r2SCAN meta-GGA gives ScNi$_2$In (Pmma, #51) a formation energy per atom of -0.45 eV atom⁻¹.